DFT results

Formula  Space group  Case  Method  Lattice thermal conductivity within one 100 nm grain (a) [W/(m K)]  Lattice thermal conductivity within one 100 nm grain (b) [W/(m K)]  Lattice thermal conductivity within one 100 nm grain (c) [W/(m K)]
SrMnAsF  P4/nmm  at 600 K  DFT (r2SCAN)  2.9  2.9  1.4
ZrTeO5  C2/c  at 300 K  DFT (r2SCAN)  13  6.7  7.1
Cu4 K2 Se9 Y4  No. 12  300 K  DFT (r2SCAN)  0.83  1.6  0.79
Ca5SeS4  C2/m  at 600 K  DFT (r2SCAN)  3.3  4.1  3.2
ordered Mg₀.₅Zn₀.₅O  No. 156  300 K  DFT (r2SCAN)  8.8  8.8  4.9
Ga1 Mo1 O3  No. 15  600 K  r²SCAN+U  5.0  3.9  5.2
Ge1 Ru1 S1  No. 31  300 K  DFT (r2SCAN)  6.4  8.0  8.9
Ba1 F1 S2 Sc1  No. 123  600 K  DFT (r2SCAN)  1.8  1.8  2.6